First-principles data

| Formula | Space group | System | Theory | Remark | Specific surface energy [J/m2] |
|---|---|---|---|---|---|
| tetragonal AgCuZnGeTe4 | I-4, #82 | (103) facet | r2SCAN+rVV10 | - | 0.48 |
| CsGaTe2 | C2/c | (100) surface | r2SCAN meta-GGA | - | 0.17 |
| BaSr8Ca4 | I4/m | (100) surface, 22.1 Å film | HSE06 hybrid DFT | doubtful: it includes the strain energy of another functional's geometry | 0.41 |
| orthorhombic strontium hexafluorozirconate (SrZrF6) | Cmme, #67 | (111) facet, top layer F (out of SrF), then F, F, Sr (out of SrF) and ZrF | r2SCAN meta-GGA | - | 0.57 |